First-principles data

Experiment gives Mg2SiO4 (Pnma) a band gap of 8.8 eV (forsterite, 298 K, approximate value). Calculations on forsterite (Mg2SiO4) (Pnma, no. 62) with r2SCAN yield a computed minimum vertical gap between the valence and conduction bands of 5.69 eV.

With HSEsol, we obtain for tetragonal Au2InBi (P4/mmm, no. 123) (-2.25% [100] uniaxial strain, lateral dimensions fixed) a computed electronic band gap of 0.00 eV.

Calculations on orthorhombic CuZnPtO4 (Imma, no. 74) with r2SCAN and HSE06 yield a position of the strongest infrared absorption band of 546 cm^-1, an intensity of the strongest IR band of 943 km/mol, a total infrared intensity of 3025 km/mol and a highest polar longitudinal optical phonon frequency of 668 cm^-1.

With r2SCAN, we obtain for monoclinic Pd3AgBi (P21/m, no. 11) an ε2^inter(3 eV) of 11 and an ε2^inter(5 eV) of 5.8.

With r2SCAN+rVV10, we obtain for orthorhombic CsPOS2 (Immm, no. 71) a S quadrupolar coupling constant CQ (absolute value) of 29.8 MHz and a position of the highest-frequency peak in the sulfur NQR spectrum of 15.1 MHz.

With r2SCAN, we obtain for monoclinic LiPm2IrO6 (P21/c, no. 14) (remark: 4f levels left out) an energy above the hull (EAH) of 0.0 meV/atom, a crystal density of 8.17 g/cm^3, a net non-4f magnetic moment of 0.00 μB per formula unit and a formation energy E_f calculated with spin–orbit coupling (SOC) of -2.556 eV/atom.

Calculations on orthorhombic TiW (Amm2, no. 38) with PBEsol yield a ρ(300 K) of 31.0 μΩ cm.

Calculations on tetragonal Cs5AgBr4 (I4/mmm, no. 139) with r2SCAN+rVV10 shifted to the HSE06 gap yield an ordinary refractive index at 589 nm of 1.99 and a nc(589 nm) of 1.88.